DFT results

We ran rVV10 on monoclinic carbon disulfide (CS2) in C2/c and found that its cell volume is 305.2 Å³, its number of formula units Z is 4 and its volume per atom is 25.43 Å³.
We ran optB86b-vdW on 1T-RhTe2 in P-3m1 and found that its cell volume (Z = 1) is 72.30 Å³.
When 1T-platinum ditelluride is calculated with r²SCAN+D3(BJ), the cell volume is 74.19 Å³ and the number of atoms in the cell is 3.
When monoclinic WTi2S2Se4 in Cm is calculated with r²SCAN+D3(BJ), the cell volume is 366.6 Å³ and the number of formula units Z is 2.
We ran r²SCAN on tetragonal intermetallic Zr4FeCo in I422 and found that its cell volume is 222.0 Å³ and its number of formula units Z is 2.
When monoclinic intermetallic TaMo10 in C2/m is calculated with EAM (force field), the cell volume (Z = 2) is 347.4 Å³.
We ran GGA-PBEsol on Ta2CoRu3 in R-3m and found that its cell volume (hexagonal axes, 18 atoms) is 258.8 Å³ and its volume per atom is 14.38 Å³.
When cubic iron scandium oxide (FeScO3) in Pm-3m is calculated with r²SCAN+U, the cell volume (Z = 1) is 54.55 Å³.
We ran r²SCAN+rVV10 on rhombohedral KCuHg(CN)3 in R-3m and found that its cell volume (hexagonal axes) is 959.0 Å³, its number of formula units Z is 6 and its volume per atom is 17.76 Å³.
We ran r²SCAN+D3(BJ) on HfSSe in P2/m and found that its cell volume is 143.2 Å³ and its number of formula units Z is 2.
When monoclinic sodium gallium rhodium oxide (Na2GaRhO4) in P2/m is calculated with r²SCAN, the cell volume (Z = 1) is 83.92 Å³.
When rhombohedral dysprosium oxyfluoride (DyOF) in R-3m is calculated with HISS, the cell volume (hexagonal axes) is 238.4 Å³ and the number of atoms in the cell is 18.
We ran DFT-LDA on orthorhombic Si5C in Imm2 and found that its cell volume is 189.7 Å³ and its number of formula units Z is 2.
When tetragonal Ba2GeBi5 in I4mm is calculated with r²SCAN+rVV10, the cell volume is 561.8 Å³ and the number of formula units Z is 2.
We ran r²SCAN+rVV10 on monoclinic CuP2CrSe6 in C2 and found that its cell volume is 444.0 Å³ and its number of atoms in the cell is 20.
We ran GGA-PBE on monoclinic indium scandium aluminum oxide (InSc2AlO6) in Cm and found that its cell volume is 255.9 Å³ and its number of atoms in the cell is 20.